First-principles data

[r2SCAN meta-GGA] RbLa3O5 (space group R3m): conventional cell volume (hexagonal axes, 27 atoms) = 495.2 Å³
[r2SCAN meta-GGA] cubic Mg3CdIr4Rh4Al4 (space group P-43m): cell volume V = 226.3 Å³, number of formula units Z = 1, volume per atom = 14.15 Å³